Computed values

HSE06 hybrid DFT predicts that GaAl2BSb4 (R3m) has a cell volume V (hexagonal axes) of 632.5 Å³, a number of atoms in the cell of 24 and a volume per atom of 26.35 Å³.

HSE06+D3 predicts that Br5ILi2Te (Cm) has a cell volume V (Z = 2) of 538.5 Å³.